Computed values

DFT-r2SCAN run on V₃Co₃Ga₂ (space group #160) finished: computed bandgap = 0.00 eV
DFT-HSE06 run on orthorhombic perovskite KMnF₃ (space group #62) finished: computed bandgap = 5.24 eV
DFT-HSE06 run on CsC₂N₅ (space group #15) finished: computed bandgap = 5.59 eV
RS-DDH run on Sr₂OPo (space group #129) finished: computed bandgap = 2.96 eV
DFT-HSE06 run on C₈H₂ClIN₂S₂Se₂ (space group #7) finished: computed bandgap = 2.02 eV
DFT-HSE06 run on C₁₃SbN₂H₁₁Br₂ (space group #8) finished: computed bandgap = 2.87 eV
DFT (LDA) run on MnRuSe₂ (space group #115) finished: computed bandgap = 0.00 eV
DFT-HSE06 run on alpha-AlF₃ finished: computed bandgap = 10.52 eV [experiment: band gap 11.0 eV (approximate value)]